crystal	symmetry	system	method	remark	result	experiment
Mg$_{2}$MnO$_{6}$Sb	P2$_{1}$/m	-	r²SCAN+U	-	oxygen 2p occupation number per atom 5.2; oxygen 2p band centre (filled states only, valence band top at zero) -3.37 eV	-
GeS$_{2}$	P2$_{1}$/c	-	HSE06+D3(BJ)	-	calculated bandgap 3.3 eV	GeS2 (amorphous): optical gap 3.15 eV
Ir$_{6}$Ru$_{4}$Sb$_{11}$Te$_{9}$	P1	-	r²SCAN+rVV10	-	ΔH$_{f}$ -0.4 eV/atom	-
cubic Au(111) contact on hexagonal CdBr$_{2}$(0001) [4H polytype]	-	-	r²SCAN+rVV10 with HSE06 band edges	this method failed a lab check: a barrier's change between two metals on one substrate	Schottky barrier to the conduction band 0.72 eV; Schottky barrier to the valence band 3.17 eV	-
Ni7Ge	P-6m2	+1.2% biaxial strain in the (0001) plane	DFT-HSE06	-	near-Fermi-level density of states (DOS, window half-width ≈ 0.2 eV) 0.277 states/eV per atom; DOS spin polarization near E$_{F}$ -13.41 %; maximum site-projected spin moment 0.936 μ_B; energy relative to the unstrained structure -7.273 meV atom⁻¹; avg. in-plane stress (+ = tension) 2.622 GPa	-
CaAuBi	P63/mmc	-	r²SCAN+rVV10	-	ΔH$_{f}$ -0.7 eV/atom	-
In$_{0.0625}$Al$_{0.8125}$Ga$_{0.125}$As/InP heterojunction (substrate: InP(001))	-	-	HSE06 with spin–orbit coupling	-	CBM of InP relative to In$_{0.0625}$Al$_{0.8125}$Ga$_{0.125}$As -0.425 eV; VBM of In$_{0.0625}$Al$_{0.8125}$Ga$_{0.125}$As relative to InP 0.161 eV; calculated band gap E$_{g}$ of In$_{0.0625}$Al$_{0.8125}$Ga$_{0.125}$As 1.649 eV; calculated band gap E$_{g}$ of InP 1.384 eV	-
intermetallic HfRuRhIn	F-43m	Ga-for-In substitution, 1/8 substitution	r²SCAN+SOC	doubtful: it includes the strain energy of another functional's geometry	energy of substitution -0.4 eV	-
calcium ruthenium phosphide Ca$_{5}$Ru$_{19}$P$_{12}$	P-62m	-	DFT-r2SCAN	-	ΔH$_{f}$ -0.8 eV/atom	-
ruthenium germanide Ru$_{2}$Ge$_{3}$	Pbcn	(110) surface, Ge-terminated, with Ge and Ge beneath	DFT-r2SCAN	-	workfunction 4.6 eV	-
C$_{14}$H$_{16}$F$_{3}$NO$_{2}$	P-1	-	r²SCAN+rVV10	-	m$_{e}$* (4° from [1−10]) 4.4 m0; m$_{e}$* (19° from [110]) 9.0 m0	-
C$_{2}$STi$_{3}$	P6$_{3}$/mmc	-	DFT-r2SCAN	-	bulk modulus B$_{0}$ 208 GPa	-
tantalum silver germanide Ta$_{18}$AgGe$_{11}$	C2	-	DFT-r2SCAN	-	crystal density 13.91 g/cm³; decomposition energy (negative if stable) 116 meV atom⁻¹; energy of cohesion 6.58 eV/atom; electronic density of states at the Fermi level N(E$_{F}$) 0.48 per eV per atom	-
Au6ZnGa	P-1	-	DFT-r2SCAN	-	mean Bader basin volume V$_{Bader}$ of Au 19.7 Å^3; mean Bader basin volume V$_{Bader}$ of Zn 11.9 Å^3; mean Bader basin volume V$_{Bader}$ of Ga 12.5 Å^3	-
Pt3Ge2	Pnma	-	DFT-r2SCAN	-	platinum 5d occupation number per atom 9.0; platinum 5d band centre (filled states only, Fermi level at zero) -3.81 eV; germanium 4s occupation number per atom 1.5; germanium 4s band centre (filled states only, Fermi level at zero) -9.55 eV; germanium 4p occupation number per atom 2.7; germanium 4p band centre (filled states only, Fermi level at zero) -4.74 eV	-
RhSnTe	P21/c	electrons	r²SCAN with spin–orbit coupling	The undoped crystal's own electrons and holes change the coefficient by 10 μV/K or more up to 10¹⁸ per cm³ at 300 K, up to 10¹⁹ at 600 K and up to 10²⁰ at 900 K, and the second set's often at heavier doping and lower temperature too. Those values, of which some even have their sign reversed, hang on the gap, and on giving electrons and holes the same relaxation time. r2SCAN usually makes a gap too narrow. HSE06 gives these bands a gap of 0.49 eV	thermoelectric power (TEP) at 900 K with doping of 1e+18 per cubic centimetre 12 μV/K; thermoelectric power (TEP) at 900 K with doping of 1e+19 per cubic centimetre -42 μV/K; thermoelectric power (TEP) at 900 K with doping of 1e+20 per cubic centimetre -246 μV/K; thermoelectric power (TEP) at 900 K with doping of 1e+21 per cubic centimetre -140 μV/K	-